Calculated properties

## LaPdAu<sub>4</sub> (No. 187)
PBEsol + SOC results
superconducting T<sub>c</sub> for a Coulomb pseudopotential of 0.10: 0.28 K
superconducting T<sub>c</sub> for a Coulomb pseudopotential of 0.16: 0.00 K

## Ca<sub>6</sub>Sn<sub>2</sub>ON (No. 225)
PBEsol + SOC results
superconducting T<sub>c</sub> for a Coulomb pseudopotential of 0.10: 0.00 K
superconducting T<sub>c</sub> for a Coulomb pseudopotential of 0.16: 0.00 K

## molybdenum diphosphide (No. 36)
r2SCAN results
superconducting T<sub>c</sub> for a Coulomb pseudopotential of 0.10: 0.00 K
superconducting T<sub>c</sub> for a Coulomb pseudopotential of 0.16: 0.00 K

## ordered TiGa<sub>0.2</sub>Al<sub>0.8</sub> (No. 123)
r2SCAN results
superconducting T<sub>c</sub> for a Coulomb pseudopotential of 0.10: 0.69 K
superconducting T<sub>c</sub> for a Coulomb pseudopotential of 0.16: 0.00 K

## NiCu<sub>2</sub>Zn (No. 123)
r2SCAN results
superconducting T<sub>c</sub> for a Coulomb pseudopotential of 0.10: 0.00 K
superconducting T<sub>c</sub> for a Coulomb pseudopotential of 0.16: 0.00 K

## CaScPt2 (P4/mmm)
r2SCAN results
superconducting T<sub>c</sub> for a Coulomb pseudopotential of 0.10: 0.00 K
superconducting T<sub>c</sub> for a Coulomb pseudopotential of 0.16: 0.00 K

## Ca3Ni7B2 (R-3m)
r2SCAN results
superconducting T<sub>c</sub> for a Coulomb pseudopotential of 0.10: 0.00 K
superconducting T<sub>c</sub> for a Coulomb pseudopotential of 0.16: 0.00 K

## Ta4C3 (R3m)
r2SCAN results
superconducting T<sub>c</sub> for a Coulomb pseudopotential of 0.10: 0.00 K
superconducting T<sub>c</sub> for a Coulomb pseudopotential of 0.16: 0.00 K

## CaPdIn<sub>2</sub> (No. 63)
r2SCAN results
superconducting T<sub>c</sub> for a Coulomb pseudopotential of 0.10: 0.11 K
superconducting T<sub>c</sub> for a Coulomb pseudopotential of 0.16: 0.00 K